Simulation summary

La$_6$BiSe$_8$ [Fm$\bar{3}$m] was studied in r2SCAN meta-GGA, where its cell volume equals 1812 Å³, its number of formula units Z equals 4 and its volume per atom equals 30.20 Å³.
Within GAM, LiIrS$_2$ [P$\bar{3}$m1] is found to have a volume of the unit cell (Z = 1) of 65.17 Å³.
MnN [P$\bar{6}$2m] was studied in HSE06 hybrid DFT (remark: doubtful), where its volume of the unit cell (Z = 3) equals 64.96 Å³.
Within r²SCAN+rVV10, LiSnSbCl$_6$ [P312] is found to have a unit cell volume (9 atoms) of 234.5 Å³ and a volume per atom of 26.05 Å³.
Within r²SCANh, Cu$_{24}$As$_7$PoS$_{31}$I [Cm] is found to have a unit cell volume (Z = 2) of 2386 Å³ and a volume per atom of 18.64 Å³.
Within HSE06 hybrid DFT, V3MoSi2Ge2 [Pmm2] is found to have a unit cell volume of 110.6 Å³ and a number of atoms in the cell of 8.
Within r²SCAN+D3(BJ), Hg6Se5S [C2] is found to have a cell volume V of 624.8 Å³, a number of formula units Z of 2 and a volume per atom of 26.03 Å³.
PtNi$_3$PbSi [P3m1] was studied in DFT (PBEsol), where its unit-cell volume equals 168.9 Å³ and its number of formula units Z equals 2.
Within rev-vdW-DF2, ZrSnPtS$_6$ [P$\bar{3}$1c] is found to have a unit cell volume of 399.6 Å³ and a number of formula units Z of 2.
Within PET-OMat-S (machine-learned potential), alpha-ZrSi is found to have a unit cell volume of 141.8 Å³ and a number of atoms in the cell of 8.
Within DFT (PBEsol), GaP is found to have a unit cell volume (8 atoms) of 160.9 Å³ and a volume per atom of 20.11 Å³.
LiCmTi$_2$O$_6$ [Pmc2$_1$] was studied in r2SCAN meta-GGA, where its unit-cell volume equals 223.6 Å³ and its number of atoms in the cell equals 20.
Ag$_2$CrO$_4$ [Cmcm] was studied in DFT (PBEsol), where its cell volume equals 376.4 Å³ and its number of atoms in the cell equals 28.
Within DFT (PBEsol), Be2Zn2TeS3 [Cm] is found to have a cell volume V of 299.0 Å³ and a number of formula units Z of 2.
Within r²SCAN+rVV10+SOC, Ba2CaWO6 [Fm-3m] is found to have a conventional cell volume of 586.8 Å³ and a number of atoms in the cell of 40.
Within HSE06 hybrid DFT, CuInSe$_2$ [R$\bar{3}$m] is found to have a unit cell volume (hexagonal axes, 12 atoms) of 245.2 Å³ and a volume per atom of 20.43 Å³.
La$_2$AgGaSb$_4$ [P$\bar{4}$m2] was studied in DFT (PBE), where its unit-cell volume equals 218.8 Å³ and its number of formula units Z equals 1.
Within HSE06+D3, SiAsSe3 [R-3] is found to have a volume of the conventional unit cell (hexagonal axes) of 708.9 Å³ and a number of atoms in the cell of 30.
ZnFe$_3$(P$_2$O$_7$)$_2$ [P2$_1$/c] was studied in r²SCAN+U, where its unit-cell volume equals 476.1 Å³ and its number of atoms in the cell equals 44.
Within r2SCAN meta-GGA, MgTiIrTl [F-43m] is found to have a unit cell volume of 272.0 Å³ and a number of formula units Z of 4.
Within r2SCAN meta-GGA, CoPd$_2$ [Immm] is found to have a unit cell volume (Z = 2) of 83.22 Å³.
Sr$_2$CuIn$_3$ [Cm] was studied in r2SCAN meta-GGA, where its volume of the conventional unit cell (12 atoms) equals 329.5 Å³ and its volume per atom equals 27.46 Å³.
Ba$_2$SiO$_4$ [Cmc2$_1$] was studied in DFT (PBE), where its volume of the conventional unit cell (Z = 4) equals 497.0 Å³.
AgAlTeS [I2$_1$2$_1$2$_1$] was studied in r²SCAN+rVV10, where its unit cell volume (16 atoms) equals 403.4 Å³ and its volume per atom equals 25.21 Å³.